barium lanthanum tantalum oxide Ba2LaTaO6 in R-3 / MACE-MPA-0+D3(BJ) (machine-learned potential) / unit cell volume (hexagonal axes): 489.7 Å³ / number of formula units Z: 3
silver vanadium gallium carbide AgV4GaC2 in P-6m2 / HSE / unit cell volume: 95.88 Å³ / number of formula units Z: 1
hcp Gd in P63/mmc / PBE+D3 / unit cell volume: 61.46 Å³ / number of atoms in the cell: 2
rubidium barium plutonium oxide RbBaPuO4 in I4mm / r2SCAN+U / unit cell volume (Z = 2): 258.3 Å³
hafnium zirconium titanium nitride Hf3ZrTi2N6 in C2/m / r²SCAN / unit cell volume: 264.8 Å³ / number of atoms in the cell: 24 / volume per atom: 11.03 Å³
Al2Co2LuNi2YZr2 in Pmm2 / GGA-PBEsol / unit cell volume: 165.1 Å³ / number of atoms in the cell: 10
Hf2N2O in C2/m / r²SCAN / unit cell volume (30 atoms): 351.8 Å³ / volume per atom: 11.73 Å³
LaInAl intermetallic in P63/mmc / vdW-DF-cx / unit cell volume: 154.0 Å³ / number of formula units Z: 2 / volume per atom: 25.67 Å³
In3PSe3TeZn in P1 / r²SCAN / unit cell volume: 256.9 Å³ / number of atoms in the cell: 9 / volume per atom: 28.54 Å³
molybdenum nitride Mo4N3 in C2/m / GGA-PBEsol / unit cell volume (Z = 2): 148.8 Å³
C6H12N2O8S3Zn in P21 / r2SCAN+rVV10 / unit cell volume (Z = 2): 624.0 Å³
C40 VSi2 in P6422 / GGA-PBEsol / unit cell volume (9 atoms): 112.1 Å³
indium gallium nitride InGa4N5 in Cm / PET-OMAD-S (machine-learned potential) / unit cell volume: 242.5 Å³ / number of formula units Z: 2
VPtS4 in P2/m / rev-vdW-DF2 / unit cell volume (Z = 1): 108.4 Å³
Na2RbS3SbSe in Cm / GGA-PBEsol / unit cell volume (16 atoms): 445.4 Å³
LaCo2PN in Cmcm / r²SCAN / unit cell volume: 275.0 Å³ / number of atoms in the cell: 20
lacunar spinel GaNb4S8 / r²SCAN / unit cell volume (52 atoms): 1009 Å³ / volume per atom: 19.41 Å³
Ca4NbS8Sb in C2/m / GGA-PBE / unit cell volume (Z = 2): 696.7 Å³
beryllium lithium gallium selenide Be2LiGaSe4 in I-42m / revTPSS / unit cell volume: 316.9 Å³ / number of atoms in the cell: 16
SrSnC in P21/m / r²SCAN / unit cell volume: 601.9 Å³ / number of atoms in the cell: 24 / volume per atom: 25.08 Å³
Nb3W4Mo intermetallic in P4/mmm / r²SCAN / unit cell volume (8 atoms): 132.7 Å³
MgTiCuIn intermetallic in P4mm / LAK / unit cell volume: 73.18 Å³ / number of atoms in the cell: 4
VO(OH)2 in C2/c / r2SCAN+rVV10 / unit cell volume: 199.4 Å³ / number of formula units Z: 4 / volume per atom: 8.310 Å³
Na2O5Si2 in Pbam / r²SCAN / unit cell volume: 225.9 Å³ / number of formula units Z: 2 / volume per atom: 12.55 Å³
tantalum arsenide TaAs2 in C2/m / r²SCAN / unit cell volume: 217.0 Å³ / number of formula units Z: 4
Cr2GeSiV12 in Fm-3 / r²SCAN / unit cell volume: 827.1 Å³ / number of atoms in the cell: 64
strontium platinum silver antimonide Sr2Pt4AgSb3 in P-4m2 / GGA-PBEsol / unit cell volume (Z = 1): 222.6 Å³
Sc3Mo4N8 in P63/mmc / r²SCAN / unit cell volume (30 atoms): 320.1 Å³
FGaPt2Se5 in Pmm2 / r2SCAN+rVV10 / unit cell volume: 942.8 Å³ / number of formula units Z: 5
tetragonal O2Zr / GGA-PBEsol / unit cell volume (6 atoms): 66.52 Å³
C8H4Cl2O2 in C2/c / SevenNet-0+D3(BJ) (machine-learned potential) / unit cell volume: 785.6 Å³ / number of atoms in the cell: 64 / volume per atom: 12.27 Å³
ZrMoN2 in P-3m1 / PET-OMAD-S (machine-learned potential) / unit cell volume: 43.33 Å³ / number of formula units Z: 1 / volume per atom: 10.83 Å³